Simulation summary

compound  space group  case  method  remark  result
GeH on arsenene  -  -  r²SCAN+rVV10  -  binding energy 7.96 meV/Å²; spacing 2.77 Å; interface dipole -0.0153 eV
MgZr3Ir2NiAl2  Amm2  -  hybrid DFT (HSE06)  doubtful: it relaxed to a cell whose proportions differ from the given one's by over 8%  calculated band gap 0.00 eV
EuMoO4F  P21/c  -  DFT (r2SCAN)  -  elastic constant (C44) 29.8 GPa; elastic constant (C55) 37.8 GPa; elastic constant (C66) 34.5 GPa; elastic constant (C15) -4.2 GPa; elastic constant (C25) 1.9 GPa; elastic constant (C35) -12.6 GPa
FrK<sub>2</sub>Au<sub>3</sub>Sb<sub>2</sub> (francium potassium gold antimonide)  R-3m  -  r²SCAN+rVV10  -  field gradient Vzz (Sb) 1.66 ×10²¹ V/m²; field gradient's asymmetry (Sb) 0.00; quadrupole coupling size (Sb) 21.8 MHz; highest NQR line (Sb) 6.54 MHz
W-Cu compound WCu<sub>5</sub>  Amm2  -  DFT-PBEsol  -  density of states within about 0.2 eV of the Fermi level 0.548 states/eV per atom
In2GeS4  Pnma  self-trapped electron  DFT (r2SCAN)  no self-trapped carrier was found  trapping energy 0.00 eV
Si4C3Ge  I-42m  at 7.5 GPa  vdW-DF3-opt1  doubtful: the gap is so narrow that the bands may be crossed or inverted  calculated band gap 0.06 eV
Ti-Pd-In compound TiPd<sub>8</sub>In<sub>2</sub>  C2/m  -  DFT (r2SCAN)  -  states at the Fermi level 0.50 per eV per atom